Computed values

formula; symmetry; case; functional; remark; mean lengths of the given structures bonds (Se–O) [Å]; mean lengths of the given structures bonds (Fe–O) [Å]
Se0.938Fe0.062O2; P42/mbc; random-alloy phase; r2SCAN+rVV10; The cell didn't keep the structure that is given, since its atoms moved up to 1.2 Å from their sites and it was strained by 5%, so its values are those of a distorted form; 1.76; 1.85